Simulation summary

* cubic HfFeMg4 (F-43m): HISS (remark: not the ground state) M_tot 0.61 μB per formula unit